Computed values

1. CsYCdSe₃ (Cmcm): DFT (PBEsol) lowest zone-center optical phonon frequency (negative if imaginary) 33.95 cm⁻¹, average lattice thermal conductivity at room temperature 0.953 W/m·K, κ_l,avg (300 K, no isotope scattering) 0.962 W/m·K
2. Be2HgZnTe4 (Pmm2): PET-OMAD-S (machine-learned potential) lowest zone-center optical phonon frequency (negative if imaginary) 34.91 cm⁻¹
3. Ta₂V₂WFe (P4mm): DFT (PBEsol) lowest zone-center optical phonon frequency (negative if imaginary) 69.06 cm⁻¹
4. Si₆CSn₂Ge₃ (C2), +1.6% isotropic strain within the (001) plane: SevenNet-0 (machine-learned potential) lowest zone-center optical phonon frequency (negative if imaginary) 72.17 cm⁻¹
5. GaAlSb2 (R3m): HSE12s lowest zone-center optical phonon frequency (negative if imaginary) 43.08 cm⁻¹
6. LaZn₂GaAl (Imm2): DFT (PBEsol) lowest zone-center optical phonon frequency (negative if imaginary) 85.21 cm⁻¹
7. Sb3Se2 (R-3m): DFT (r2SCAN) lowest zone-center optical phonon frequency (negative if imaginary) 30.31 cm⁻¹
8. Mg₂Cd₃S₄Se (Imm2): DFT (r2SCAN) lowest zone-center optical phonon frequency (negative if imaginary) 41.17 cm⁻¹, average high-frequency dielectric constant 4.833, zero-frequency electronic refractive index (directional average) 2.199